Simulation summary

Crystal; Symmetry; Theory; Result
KTlO; C2/m; r2SCAN+rVV10; conventional cell volume (Z = 4) 272.6 Å³
1T-tantalum diselenide; -; LDA; "conventional cell volume 61.44 Å³; number of atoms in the cell 3"
Ta2NbB2; P4/mbm; r2SCAN; "conventional cell volume 125.7 Å³; number of atoms in the cell 10"
MgMnV4O8; Imm2; PBE+U; conventional cell volume (28 atoms) 318.1 Å³
Mg4Cd2Te3S3; P1; PBEsol; conventional cell volume (12 atoms) 335.9 Å³
Zr2TiAg; P4/mmm; PBEsol; "conventional cell volume 77.53 Å³; number of atoms in the cell 4"
CuAl; P2/m; N12; conventional cell volume (Z = 3) 79.45 Å³
ordered Ba0.5Sr0.5TiO3; R3m; r2SCAN+rVV10; "conventional cell volume (hexagonal axes) 370.2 Å³; number of atoms in the cell 30; volume per atom 12.34 Å³"